Computed values

r2SCAN meta-GGA predicts that L10 FePd (P4/mmm) has a shear modulus G of 73 GPa and a Young's modulus of 193 GPa.

r2SCAN meta-GGA gives Co2Ir3Pt2 (Cmmm) a ρ × λ (worst axis) of 23.1 ×10⁻¹⁶ Ω m².

r2SCAN meta-GGA predicts that ScPdPt6 (P4/mmm) has a reflectivity for light of wavelength 450 nm of 64 %, a reflectivity for light of wavelength 550 nm of 63 %, a reflectivity for light of wavelength 633 nm of 62 % and a reflectivity for light of wavelength 650 nm of 63 %.

r2SCAN meta-GGA predicts that Pd4S (P-421c) has a shear modulus G of 39 GPa and a Young's modulus of 108 GPa.

r2SCAN+SOC gives the (110) face of HfZr4Zn (P4/mmm) (8.9 Å slab) a vacuum work function of 3.97 eV.

r2SCAN meta-GGA predicts that the (110) face of MgCu4Sn (F-43m) (outermost layer half a plane of Cu, subsurface MgCu2Sn) has a vacuum work function of 4.22 eV.

r2SCAN meta-GGA predicts that Ti3Fe8Ga (R3m) has a formation energy of -0.18 eV per atom.

r2SCAN meta-GGA gives a (110) surface slab of MgZrAg (approximately 12 Å thick, indexed in the ordered unit cell, with Cu on the outermost Ag sites) a total magnetic moment per atom of 0.10 Bohr magnetons per atom.

r2SCAN meta-GGA predicts that ScPtCu2 (I4/mmm) has a volume per atom of 14.4 A^3/atom.

r2SCAN+U predicts that SrLaMnRuO6 (Pc) has a hole effective density of states (Nv) at 300 K of 4.8e+19 cm^-3, an energy offset ΔE to the next same-spin valence band of 0.00 eV and a separation of the valence-band edges of the two spin channels of 0.86 eV.

Experimentally, Cd2GeO4 (Pnma) has a band gap of 3.15 eV (indirect). HSE06 hybrid DFT gives olivine-type Cd2GeO4 (Pnma) (with r2SCAN cell and atomic positions) a calculated band-gap energy of 2.81 eV.

r2SCAN+D3(BJ) predicts that PdSe2Br6 (P-1) has a min. optical phonon freq. at Γ (imag. as negative) of 36.94 cm^-1.

r2SCAN meta-GGA gives the (110) face of Sr2Ta2O7 (Cmcm) (outermost layer half a plane of O, subsurface Ta, 2 O, Ta, 2 O and Sr) a surface energy σ of 1.17 J m-2.

r2SCAN meta-GGA predicts that a neutral Si-on-C antisite (site 2 of 2) in Ge2Si3C3 (Amm2) (32-atom cell) has a N(E) within ~0.4 eV of E_F of 0.101 states/eV per atom.

r2SCAN meta-GGA predicts that NiAs-type MgSe (P63/mmc) (+1.5% biaxial strain in the (0001) plane) has an E(ε) − E(0) of 4.357 meV per atom and a mean in-plane normal stress in the tension-positive convention of 2.266 GPa.

r2SCAN meta-GGA gives MgInAlS4 (I-4) a powder d_eff of 7.66 pm/V, a largest nonlinear optical coefficient d with fundamental and second harmonic polarised in the same direction of 10.5 pm/V and a Miller δ of 0.184 pm/V.